{"compound": "Li6MoN4", "space_group": "P42/nmc", "method": "DFT (r2SCAN)", "hole mass (in the ab plane) [m_e]": 1.2, "hole mass (along c) [m_e]": 8.4}
{"compound": "Te3Cl2", "space_group": "P21/c", "method": "r2SCAN+rVV10", "hole mass (at 15° from [101]) [m_e]": 0.87, "hole mass (along b) [m_e]": 1.6, "hole mass (at 13° from [10−1]) [m_e]": 1.9}
{"compound": "RbOsO4F", "space_group": "C2/m", "method": "DFT (r2SCAN)", "hole mass (at 21° from [10−1]) [m_e]": 42}
{"compound": "HfTiIr2Sb2", "space_group": "Pm", "method": "DFT (r2SCAN)", "hole mass (at 5° from a) [m_e]": 0.71, "hole mass (along b) [m_e]": 0.72, "hole mass (at 5° from the normal to the ab plane) [m_e]": 0.73}
{"compound": "Hg3GeTe2F6", "space_group": "P-3m1", "method": "r2SCAN+rVV10", "hole mass (in the ab plane) [m_e]": 1.1, "hole mass (along c) [m_e]": 5.4}
{"compound": "KGaGe2F8", "space_group": "P-1", "method": "r2SCAN+rVV10", "hole mass (at 7° from c) [m_e]": 1.0, "hole mass (at 21° from the normal to the bc plane) [m_e]": 5.4, "hole mass (at 20° from b) [m_e]": 16}
{"compound": "Cs4ZnBi2", "space_group": "C2221", "method": "r2SCAN+rVV10", "hole mass (along c) [m_e]": 0.47, "hole mass (along a) [m_e]": 0.85, "hole mass (along b) [m_e]": 0.93}
{"compound": "RbSrCo2Br8", "space_group": "P-1", "method": "r2SCAN+U+rVV10", "hole mass (along c) [m_e]": 1.6, "hole mass (at 14° from a) [m_e]": 15, "hole mass (at 14° from the normal to the ac plane) [m_e]": 33}
{"compound": "C16H22N2", "space_group": "P-1", "method": "r2SCAN+rVV10", "hole mass (at 7° from b) [m_e]": 4.0, "hole mass (at 19° from a) [m_e]": 12, "hole mass (at 9° from the normal to the ab plane) [m_e]": 26}
{"compound": "CsCdPdF5", "space_group": "Imma", "method": "DFT (r2SCAN)", "hole mass (along a) [m_e]": 0.51, "hole mass (along c) [m_e]": 13, "hole mass (along b) [m_e]": 19}
{"compound": "MnSbS2Br", "space_group": "C2/m", "method": "r2SCAN+rVV10", "hole mass (at 2° from the normal to the bc plane) [m_e]": 0.54, "hole mass (along b) [m_e]": 0.70, "hole mass (at 2° from c) [m_e]": 4.6}
{"compound": "C10H12Nd2O14", "space_group": "P-1", "method": "r2SCAN+rVV10", "hole mass (at 17° from a) [m_e]": 2.7, "hole mass (at 20° from [110]) [m_e]": 7.1}
{"compound": "CdPuCl6", "space_group": "C2/m", "method": "r2SCAN+rVV10", "hole mass (at 2° from [10−1]) [m_e]": 1.3, "hole mass (at 2° from [101]) [m_e]": 4.4, "hole mass (along b) [m_e]": 11}
{"compound": "CuGaIBr3", "space_group": "P1", "method": "r2SCAN+rVV10", "hole mass (at 16° from [1−10]) [m_e]": 2.0, "hole mass (at 23° from c) [m_e]": 4.9, "hole mass (at 18° from [110]) [m_e]": 14}
{"compound": "mullite-type Bi2Ga2Al2O9", "method": "DFT (r2SCAN)", "hole mass (along a) [m_e]": 1.1, "hole mass (along b) [m_e]": 5.1, "hole mass (along c) [m_e]": 5.6}
{"compound": "FrRb3Na2Bi2", "space_group": "P3m1", "method": "r2SCAN+rVV10", "hole mass (in the ab plane) [m_e]": 2.3, "hole mass (along c) [m_e]": 2.7}